According to r²SCAN+rVV10, Fm-3m Ag(100) on P63mc MoN(10-10) has a work of separation of 2.05 J/m², a shortest distance across of 2.16 Å and a contact potential of -0.114 eV.
According to r²SCAN+rVV10, the BaO-terminated BaTiO3(001) (cubic perovskite type)–TiN(001) interface (remark: the interface didn't stay intact; this method failed a lab check: a work of adhesion's change between two substrates) has a work of separation of 0.73 J/m², a work of adhesion (at most twice the metal's surface energy) of 0.73 J/m² and a contact angle of 126 degrees.
According to r²SCAN+rVV10, a film of tetragonal MoB(001) on hexagonal Ru(10-10) has a work of separation of 5.28 J/m², a shortest distance across of 1.97 Å and a contact potential of -0.175 eV.
At the r²SCAN+rVV10 level, P4/nmm WO3(001) on Cmc21 K2S3(010) shows a work of separation of 0.584 J/m², a shortest distance across of 2.68 Å and an interface dipole of 3.61 eV.
At the r²SCAN+rVV10 level, I4/mmm In(101) on Fd-3m LaMg2(110) shows a work of separation of 2.04 J/m², a shortest distance across of 2.94 Å and a contact potential of 0.790 eV.
According to r²SCAN+rVV10, I4/mmm SrGa4(112) on Pm-3m CsAu(110) (remark: this method failed a lab check: work of separation) has a work of separation of 0.844 J/m².
According to r²SCAN+rVV10, a film of monoclinic AlNbO4(110) on orthorhombic Y3TaO7(100) has a work of separation of 1.24 J/m², a shortest distance across of 1.90 Å and an interface dipole of 1.47 eV.
At the r²SCAN+rVV10 level, the Pb-terminated PbTiO3(100) (tetragonal perovskite type)–Ru(0001) interface (remark: this method failed a lab check: a work of adhesion's change between two substrates) shows a work of separation of 1.20 J/m², a work of adhesion (at most twice the metal's surface energy) of 1.20 J/m² and a contact angle of 129 degrees.
According to r²SCAN+rVV10, a film of γ-Mg2GeO4(111) on orthorhombic SrZnO2(001) has a work of separation of 2.78 J/m², a shortest distance across of 1.96 Å and an interface dipole of 2.18 eV.
At the r²SCAN+rVV10 level, a film of hexagonal FeSn(0001) on hexagonal AlB2(0001) shows a work of separation of 3.21 J/m², a shortest distance across of 2.12 Å and a contact potential of -1.27 eV.
At the r²SCAN+rVV10 level, C2/c Nb2O5(100) on P21/c Bi2O3(010) shows a work of separation of 0.608 J/m², a shortest distance across of 1.83 Å and an interface dipole of 1.83 eV.
According to r²SCAN+rVV10, a film of cubic LaS(100) on cubic CaSe(100) (remark: this method failed a lab check: work of separation) has a work of separation of 1.31 J/m².
According to r²SCAN+rVV10, a film of tetragonal MoO2(101) on B3 AlSb(110) (remark: this method failed a lab check: work of separation) has a work of separation of 1.15 J/m².
At the r²SCAN+rVV10 level, a film of cubic ScS(100) on cubic HfN(100) shows a work of separation of 1.03 J/m², a shortest distance across of 2.50 Å and a contact potential of 0.728 eV.
At the r²SCAN+rVV10 level, a film of tetragonal YSi2(101) on orthorhombic MgTe2O5(010) (remark: this method failed a lab check: work of separation) shows a work of separation of 2.16 J/m².
According to r²SCAN+rVV10, P21/c As2Se3(010) on P42/ncm AuBr(001) has a work of separation of 0.24 J/m², a shortest distance across of 3.50 Å and an interface dipole of 0.04 eV.
At the r²SCAN+rVV10 level, a film of orthorhombic La3TaO7(110) on α-CaF2(111) shows a work of separation of 0.852 J/m², a shortest distance across of 2.24 Å and an interface dipole of -1.15 eV.
According to r²SCAN+rVV10, a film of CaF2-type NiSi2(110) on γ-Sr2GeSe4(010), fit 2 (remark: this method failed a lab check: work of separation) has a work of separation of 0.616 J/m².
According to r²SCAN+rVV10, Im-3m Fe(111) on Fm-3m Cs2SnCl6(111) (remark: this method failed a lab check: work of separation) has a work of separation of 1.36 J/m².
According to r²SCAN+rVV10, a film of tetragonal GeO2(100) on orthorhombic AlTaO4(010), fit 2 has a work of separation of 0.671 J/m², a shortest distance across of 1.77 Å and an interface dipole of 0.417 eV.
According to r²SCAN+rVV10, P63/mmc Ru2B3(10-12) on P63/mmc Al5C3N(0001) (remark: this method failed a lab check: work of separation) has a work of separation of 2.12 J/m².
At the r²SCAN+rVV10 level, a film of rhombohedral SrZrN2(10-14) on cubic Ge(110) shows a work of separation of 1.14 J/m², a shortest distance across of 1.97 Å and an interface dipole of -2.51 eV.
According to r²SCAN+rVV10, a film of orthorhombic CuTe(001) on cubic HfN(100) has a work of separation of 1.43 J/m², a shortest distance across of 2.99 Å and a contact potential of 2.49 eV.
According to r²SCAN+rVV10, Cmcm Hf3AlN(010) on Fm-3m Co(111) has a work of separation of 4.57 J/m², a shortest distance across of 2.49 Å and a contact potential of -0.87 eV.